Simulation summary

Formula; Symmetry; Case; lab value; Theory; Remark; Result
La8As2Te4SeS; C2/m; -; -; HSE06; -; formation energy per atom -2.0 eV atom⁻¹
(0001) Pb4Zr9N6 surface; R-3m; -; -; r2SCAN; -; surface energy per unit area 0.1 J/m²
SnO; Pca21; -; -; r2SCAN and r2SCAN+rVV10; signs depend on the cell's orientation; "r23 (electronic contribution) -0.02 pm/V; r33 (electronic contribution) -1.06 pm/V; r13 (electronic contribution) 0.17 pm/V; r42 (electronic contribution) -0.02 pm/V; r51 (electronic contribution) 0.17 pm/V"
L12 HfRh3; -; -; Debye temperature 400 K (calorimetric, annealed 3 h at 1700 C); B3LYP; -; θ_D 401 K
Sr3Al4O9; P-1; at 600 K; -; r2SCAN; -; "κ_L along a in a single 100 nm grain 1.4 W/mK; intragrain lattice thermal conductivity along b for a grain size of 100 nm 1.8 W/mK; single-grain lattice thermal conductivity κ_l (c axis, 100 nm grain) 1.8 W/mK"
CmPN3; P21; -; -; r2SCAN; -; "Cm 6d orbital occupancy per atom 1.4; Cm 6d band centre vs. E_F (occupied states) -3.21 eV; Cm 5f orbital occupancy per atom 7.0; Cm 5f band centre vs. E_F (occupied states) -2.09 eV; 3p-projected electron count per P site in the occupied bands 1.3; P 3p-band center vs. E_F (occupied states) -5.94 eV"
PdAg2; C2/m; -; -; r2SCAN; -; "plasma energy ħω_p 6.7 eV; rms Fermi velocity 1.00 ×10⁶ m/s; DOS at E_F summed over both spin channels 0.28 per eV per atom; λ_ep 0.09; electron–phonon transport coupling constant λ_tr 0.08; energy below which phonons contribute 50% of the transport coupling constant λ_tr 15 meV"
Cs2RbCa2Cl7; I4/mmm; -; -; r2SCAN with spin–orbit coupling; -; "spin splitting of the valence band 0.00 meV; valence-band spin-splitting constant 0.00 eV Å; energy separation of the spin-split conduction bands 0.00 meV; linear spin-splitting coefficient of the conduction band 0.00 eV Å"